Simulation summary

C17H17ClN2O2 (Pc) by r2SCAN+rVV10 → hull distance 260 meV atom⁻¹, cohesive energy (E_coh) 4.91 eV atom⁻¹, D_calc 1.45 g/cm3
AgGaGe2O6 (C2/c) by r2SCAN → hull distance 89 meV atom⁻¹, cohesive energy (E_coh) 4.62 eV atom⁻¹, D_calc 4.98 g/cm3
RbK5I6 (C2/m) by r2SCAN+rVV10 → hull distance 1 meV atom⁻¹, cohesive energy (E_coh) 2.88 eV atom⁻¹, D_calc 3.28 g/cm3, DFT+SOC formation energy -1.681 eV atom⁻¹
FrTmHgSe3 (Cmcm) by r2SCAN+rVV10 (remark: 4f levels left out) → hull distance 1 meV atom⁻¹, D_calc 7.42 g/cm3, DFT+SOC formation energy -1.427 eV atom⁻¹
KLaMnTe3 (Cmcm) by r2SCAN+rVV10 → hull distance 19 meV atom⁻¹, cohesive energy (E_coh) 4.02 eV atom⁻¹, D_calc 4.81 g/cm3, DFT+SOC formation energy -1.330 eV atom⁻¹
CsNaHfF6 (P-31c) by r2SCAN → hull distance 29 meV atom⁻¹, cohesive energy (E_coh) 5.15 eV atom⁻¹, D_calc 3.99 g/cm3, DFT+SOC formation energy -3.660 eV atom⁻¹
FrYS2 (R-3m) by r2SCAN+rVV10 → hull distance 0.0 meV atom⁻¹, D_calc 5.31 g/cm3, DFT+SOC formation energy -2.131 eV atom⁻¹
Tl2Sm2NpS6 (C2/m) by r2SCAN+rVV10 (remark: 4f levels left out) → hull distance 44 meV atom⁻¹, D_calc 5.98 g/cm3, net non-4f magnetic moment 0.00 μB per formula unit, DFT+SOC formation energy -1.689 eV atom⁻¹
NiMnV4O12 (C2) by r2SCAN+U → hull distance 1 meV atom⁻¹, D_calc 3.47 g/cm3
Sr2CuO2(CO3) (I4/m) by r2SCAN+U → hull distance 19 meV atom⁻¹, D_calc 4.80 g/cm3
NiAl2O4 (Cm) by r2SCAN+U → hull distance 25 meV atom⁻¹, D_calc 4.50 g/cm3; vs experiment: NiAl2O4 (spinel, Fd-3m): density = 4.45 g/cm³
CsOH (Pnma) by r2SCAN → hull distance 0.0 meV atom⁻¹, cohesive energy (E_coh) 3.36 eV atom⁻¹, D_calc 4.47 g/cm3
Ag2HgSiS4 (Pmn21) by r2SCAN → hull distance 0.0 meV atom⁻¹, cohesive energy (E_coh) 3.26 eV atom⁻¹, D_calc 5.31 g/cm3, DFT+SOC formation energy -0.427 eV atom⁻¹
YHPo (P-6m2) by r2SCAN → hull distance 0.0 meV atom⁻¹, cohesive energy (E_coh) 3.98 eV atom⁻¹, D_calc 7.93 g/cm3, DFT+SOC formation energy -1.038 eV atom⁻¹
Cs5K3I8 (R-3m) by r2SCAN+rVV10 → hull distance 38 meV atom⁻¹, cohesive energy (E_coh) 2.87 eV atom⁻¹, D_calc 3.63 g/cm3, DFT+SOC formation energy -1.711 eV atom⁻¹
LiSb(BO3)2 (P21/c) by r2SCAN → hull distance 39 meV atom⁻¹, cohesive energy (E_coh) 5.53 eV atom⁻¹, D_calc 4.15 g/cm3, DFT+SOC formation energy -2.172 eV atom⁻¹
NbIrCuAl (F-43m) by r2SCAN → hull distance 38 meV atom⁻¹, cohesive energy (E_coh) 5.81 eV atom⁻¹, D_calc 10.67 g/cm3, DFT+SOC formation energy -0.545 eV atom⁻¹
scheelite GdTaO4 by r2SCAN → hull distance 16 meV atom⁻¹, cohesive energy (E_coh) 7.39 eV atom⁻¹, D_calc 8.72 g/cm3, DFT+SOC formation energy -3.493 eV atom⁻¹
Rb6MoP4 (P63mc) by r2SCAN+rVV10 → hull distance 0.0 meV atom⁻¹, cohesive energy (E_coh) 2.81 eV atom⁻¹, D_calc 3.19 g/cm3
K2NaNpCl6 (P21/c) by r2SCAN+U → hull distance 29 meV atom⁻¹, D_calc 3.10 g/cm3
Sr6PuO8 (Fm-3m) by r2SCAN → hull distance 39 meV atom⁻¹, cohesive energy (E_coh) 5.52 eV atom⁻¹, D_calc 5.53 g/cm3, DFT+SOC formation energy -3.087 eV atom⁻¹
CaMnMo2O8 (I-4m2) by r2SCAN+U → hull distance 82 meV atom⁻¹, D_calc 4.09 g/cm3
RbNaPb2I6 (R3) by r2SCAN+rVV10 → hull distance 53 meV atom⁻¹, cohesive energy (E_coh) 2.73 eV atom⁻¹, D_calc 4.84 g/cm3, DFT+SOC formation energy -0.980 eV atom⁻¹
CsCu(SO4)2 (C2/m) by r2SCAN → hull distance 15 meV atom⁻¹, cohesive energy (E_coh) 4.19 eV atom⁻¹, D_calc 3.63 g/cm3
(NH4)2ReF6 (P-3m1) by r2SCAN+rVV10 → hull distance 0.0 meV atom⁻¹, cohesive energy (E_coh) 3.87 eV atom⁻¹, D_calc 3.95 g/cm3, DFT+SOC formation energy -1.416 eV atom⁻¹
MnIn5Br8 (R3m) by r2SCAN+U+rVV10 → hull distance 131 meV atom⁻¹, D_calc 4.31 g/cm3
RbHgScCl6 (P-31c) by r2SCAN+rVV10 → hull distance 43 meV atom⁻¹, cohesive energy (E_coh) 3.42 eV atom⁻¹, D_calc 3.29 g/cm3, DFT+SOC formation energy -1.900 eV atom⁻¹
Mg2(OH)3Cl (Pnma) by r2SCAN → hull distance 0.0 meV atom⁻¹, cohesive energy (E_coh) 4.22 eV atom⁻¹, D_calc 2.28 g/cm3
LiNbFeSn (F-43m) by r2SCAN → hull distance 127 meV atom⁻¹, cohesive energy (E_coh) 4.09 eV atom⁻¹, D_calc 7.95 g/cm3, DFT+SOC formation energy -0.107 eV atom⁻¹
Cs6UO6 (R-3) by r2SCAN+rVV10 → hull distance 0.0 meV atom⁻¹, cohesive energy (E_coh) 4.35 eV atom⁻¹, D_calc 5.97 g/cm3, DFT+SOC formation energy -2.236 eV atom⁻¹
C18H18FNO (P-1) by r2SCAN+rVV10 → hull distance 190 meV atom⁻¹, cohesive energy (E_coh) 4.99 eV atom⁻¹, D_calc 1.41 g/cm3
K3OI (Pm-3m) by r2SCAN+rVV10 → hull distance 0.0 meV atom⁻¹, cohesive energy (E_coh) 2.85 eV atom⁻¹, D_calc 2.99 g/cm3, DFT+SOC formation energy -1.435 eV atom⁻¹